DFT results

## ZnZrN2 in R-3m
r²SCANh results
unit cell volume (hexagonal axes): 135.2 Å³
number of atoms in the cell: 12
volume per atom: 11.27 Å³

## InGa2Al2As5 in I-4m2
r²SCAN+D3(BJ)-ATM+SOC results
conventional cell volume: 472.3 Å³
number of formula units Z: 2
volume per atom: 23.62 Å³